Computed values

ZrTaC, (110)-oriented film, about 9 Å thick, orientation given in the ordered crystal's axes, with silicon in place of the outermost carbon | HSE06 | average DOS within approximately ±0.2 eV of the Fermi level 0.491 states/eV per atom
Ni₂CuAl (P4/mmm) | SOGGA11 | average DOS within approximately ±0.2 eV of the Fermi level 0.326 states/eV per atom | mean magnitude of the group velocity on the Fermi surface 3.818 10⁵ m/s
SmNiRuGe₂ (I4̄m2), pressurized to 3 GPa | r²SCAN | average DOS within approximately ±0.2 eV of the Fermi level 1.190 states/eV per atom | spin polarization around the Fermi energy 65.50 % | largest local spin magnetic moment μ_spin 5.522 μ_B
Cu2HgGeTe2SSe (Cm) | r2SCAN+SOC | average DOS within approximately ±0.2 eV of the Fermi level 0.052 states/eV per atom
CrPt₇ (I4/mmm) | N12 | average DOS within approximately ±0.2 eV of the Fermi level 1.429 states/eV per atom | spin polarization around the Fermi energy 33.06 % | largest local spin magnetic moment μ_spin 2.433 μ_B
HfNi₂Ru₄Zn (Amm2) | AM05 | average DOS within approximately ±0.2 eV of the Fermi level 0.939 states/eV per atom
MgAl2Si2 (P-3m1) | AM05 | average DOS within approximately ±0.2 eV of the Fermi level 0.193 states/eV per atom
Y₃AsBi₂ (P3̄m1) | HSE06 | average DOS within approximately ±0.2 eV of the Fermi level 0.117 states/eV per atom | Voigt–Reuss–Hill shear modulus 40.91 GPa | isotropic Young's modulus in the Voigt–Reuss–Hill (VRH) scheme 101.4 GPa | elastic stiffness coefficient c11 114.6 GPa | elastic stiffness coefficient c12 33.57 GPa | elastic stiffness coefficient c13 45.47 GPa
Zn₆N (P3̄1m), at the lattice parameters of Cr₆N | TM | average DOS within approximately ±0.2 eV of the Fermi level 0.452 states/eV per atom
TiVAs(100) surface (P4/nmm), slab thickness = 8.9 Å | vdW-DF2 | average DOS within approximately ±0.2 eV of the Fermi level 0.862 states/eV per atom
Nb2Ni (Fmmm) | optB88-vdW | average DOS within approximately ±0.2 eV of the Fermi level 0.810 states/eV per atom | mean magnitude of the group velocity on the Fermi surface 4.608 10⁵ m/s
Hf₂VS₄Se₂ (P3m1) | rev-vdW-DF2 | average DOS within approximately ±0.2 eV of the Fermi level 0.245 states/eV per atom | spin polarization around the Fermi energy -13.91 % | largest local spin magnetic moment μ_spin 0.970 μ_B